formula  space group  system  theory  remark  result
Ti₁₀Sb₇  #162  -  r²SCAN  -  resistivity times mean free path along worst axis 29.5 ×10⁻¹⁶ Ω m²
La₂Co  #2  -  r²SCAN  -  volume 29.0 Å³ per atom
In₄GaP₄Sb  #44  pressurized to 1.5 GPa  evGW0@r2SCAN  -  theoretical smallest direct gap 0.974 eV
In₃GaO₆  #206  -  r²SCAN  -  gap slope with pressure 32.4 meV/GPa; theoretical gap slope with log volume -5.73 eV; theoretical least direct gap slope with log volume -5.85 eV; hydrostatic bulk modulus 177 GPa
Na₂HgTe₂  #11  lattice fixed to that of In₂HgTe₂  r²SCAN  without LO-TO splitting  top optical phonon 178 cm⁻¹
RbLaCdSe₃  #63  -  r2SCAN+rVV10  -  energy above hull 11 meV/atom; cohesive energy 4.04 eV/atom; density 5.02 g/cm³
amorphous In49Sn39Si12 oxide  -  -  r2SCAN+rVV10  a learned potential made the glass  density 6.240 g/cm³; Young's modulus 112.236 GPa; mean coordination of the cations 5.527; mean bond length 2.071 Å; formation energy -1.919 eV/atom
Ho₂AlSi₂  #71  -  r²SCAN  -  interband ε2 (3 eV) 16; interband ε2 (5 eV) 9.7
CaSb10O10S6  C2/c  S vacancy, site 8f at 0.2 0.48 0.97  DD-RSH-CAM  further charges may be stable; The perfect crystal gains by a distortion that a defect or a carrier set off in another calculation, so it is probably unstable at 0 K, and these numbers are for the undistorted form  transition level above valence band (+2/0) 1.41 eV; transition level below conduction band (+2/0) 1.48 eV
Cs₂S₂O₃·H₂O  #12  -  r²SCAN  -  mean Bader charge (Cs) 0.89 e; mean Bader charge (H) 0.58 e; mean Bader charge (S) 1.29 e; mean Bader charge (O) -1.38 e
Ta2W2O11  R-3m  O vacancy, site 18h at 0.16 0.84 0.08  r2SCAN+rVV10 with HSE06 band edges  further charges may be stable  transition level above valence band (+2/0) 3.23 eV; transition level below conduction band (+2/0) 1.08 eV
RbAuTe  Pmma  -  r2SCAN+rVV10 shifted to the HSE06 gap  -  refractive index at long wavelengths 2.57; electronic permittivity 6.63; refractive index at 589 nm 3.32; birefringence at long wavelengths 0.864; birefringence at 589 nm 2.263; onset of direct absorption at 1 per μm 1.97 eV
RbLi₂CuSe₂  #107  -  HSE06+BSE  -  binding energy of the lowest direct exciton 0.666 eV; reflectance at 589 nm 16.65 %; refractive index at 589 nm 2.379
Gd₀.₂₅In₁.₇₅O₃  #206  randomly substituted solid solution  r²SCAN  -  energy of formation -2.06 eV per atom
Rb₂TbErTe₄  #10  -  r2SCAN+rVV10  -  mean Bader basin volume (Rb) 29.5 Å³; mean Bader basin volume (Tb) 18.5 Å³; mean Bader basin volume (Er) 17.2 Å³; mean Bader basin volume (Te) 49.2 Å³
Zr6Ni16Ga7  Fm-3m  -  r²SCAN  -  unscreened plasma energy of free electrons 2.50 eV; lowest plasmon 16.19 eV; plasmonic quality −ε1/ε2 at 633 nm 0.25; sunlight absorbed by an opaque piece 38 %; daylight through a 10 nm film 22 %; mean interband ε2 from 800 to 2500 nm 48
ZrTiVN₃  #164  ordered, space group P-3m1, 0% unlike pairs  SevenNet-0 (machine-learned potential)  -  energy of formation -1.43 eV per atom
Sr₂Rh₅Ga₄  #69  -  r²SCAN  -  permittivity at 633 nm (ε1) -2.9; permittivity at 633 nm (ε2) 12
ZrTa₅Ru₆  #10  -  r²SCAN  -  reflectance (450 nm) 55 %; reflectance (550 nm) 52 %; reflectance (633 nm) 54 %; reflectance (650 nm) 54 %
Tl4CdV5O15Cl  P4  -  r²SCAN  -  nearest neighbours (V–O) 1.58 Å; nearest neighbours (Cd–O) 2.24 Å; nearest neighbours (Cd–Cl) 2.59 Å; nearest neighbours (Tl–O) 2.72 Å
Co₂NiPdAl₄  #166  -  r²SCAN  -  resistivity times mean free path along worst axis 13.4 ×10⁻¹⁶ Ω m²; spin polarisation of current 64 %
Mg2HgZnSe4  I-42m  self-trapped electron  r2SCAN+rVV10  no self-trapped carrier was found  trapping energy 0.00 eV
Ti3VN4  Pm-3m  -  r2SCAN + spin-orbit coupling  -  orbital moments (spins along a, V) -0.020 μB
CoMoN₂  #194  (10-13) facet, nonmagnetic calculation  GGA-PBEsol  -  surface energy 2.02 J/m²